Calculated properties

Crystal, Symmetry, Method, Reflectance at a wavelength of 450 nm [%], Reflectance at a wavelength of 550 nm [%], Reflectance at a wavelength of 633 nm [%], Reflectance at a wavelength of 650 nm [%]
Ti6AlC4, Cmcm, r²SCAN, 47, 47, 48, 49
intermetallic Sc₂Cu, Pnma, r²SCAN, 44, 46, 52, 52
V₂MoO₆ (vanadium molybdenum oxide), P4₂/mnm, r2SCAN+U, 22, 16, 14, 15
AcCmN₂, R3̄m, r²SCAN, 24, 25, 25, 26
Ag₃Br₂Cl₂, P1̄, r2SCAN+rVV10, 8, 4, 34, 41
RhSnAs (rhodium tin arsenide), P2₁/c, r²SCAN, 51, 47, 44, 44
Ba₂SrRuO₆ (barium strontium ruthenium oxide), Fm3̄m, r²SCAN, 30, 21, 22, 22
intermetallic NiAl₆, Cmcm, r²SCAN, 76, 79, 81, 82